We ran r2SCAN+rVV10 on ZrTe (112̄0) on top of Te (101̄0) (remark: this method failed a lab check: work of separation) and found that its separation work is 1.10 J m-2.
We ran HSE06 on K3 O9 Pa1 Ta2 (P3̄m1, #164) and found that its computed VBM–CBM gap is 4.34 eV.
We ran PET-OMat-S (machine-learned potential) on B2 N1 P1 (P4̄m2, #115) and found that its bulk modulus K is 225 GPa.
When ordered In₀.₂₅Ga₀.₂₅Al₀.₅Sb (P222, #16) is calculated with r2SCAN-L, the DOS near EF (about ±0.2 eV) is 0.368 states/eV per atom.
When NaCl (110) on top of Sr₃As₄ (110), coincidence cell 3 is calculated with r2SCAN+rVV10, the separation work is 0.651 J m-2, the minimum distance across the interface d_min is 2.64 Å and the potential step due to the interface dipole is -0.723 eV.
When Ag1 O3 Se1 (C2/m, #12) is calculated with r2SCAN+rVV10 (remark: elastically unstable), the elastic tensor component C46 is 0.8 GPa.
We ran r2SCAN on Au1 La3 Pd8 (R3m, #160) and found that its product of resistivity and electron mean free path along the least favourable axis is 54.9 ×10⁻¹⁶ Ω m².
We ran N12 on Co1 H6 Sn1 (R3̄, #148) and found that its DOS near EF (about ±0.2 eV) is 0.142 states/eV per atom.
When O10 Os2 Yb3 (C2/m, #12) is calculated with r2SCAN, the volume is 11.6 Å3/atom.
We ran HSE06 on Ge1 Mg1 O6 Te1 (P312, #149) and found that its computed smallest direct band-gap energy Eg,dir is 4.80 eV and its computed band gap with SOC is 4.71 eV.
When As3 Ba6 Br2 I1 (C2/m, #12) is calculated with r2SCAN+rVV10, the average Bader charge of Ba is 1.36 e, the average Bader charge of As is -1.87 e, the average Bader charge of I is -0.82 e and the average Bader charge of Br is -0.86 e.
When In3 Pt4 Si1 Y2 (P4̄m2, #115) is calculated with r2SCAN, the enthalpy of formation is -0.79 eV atom⁻¹.